Computed values

Compound  Symmetry  Functional  States at the Fermi level [per eV per atom]
YFeCo3B  P6/mmm  r²SCAN  0.69
Sn2Zn2CaSr  P-3m1  r²SCAN  0.10
Au2Cs5Po  I4/mcm  r²SCAN  0.68
NiCo7Si16  Fm-3m  r²SCAN  0.31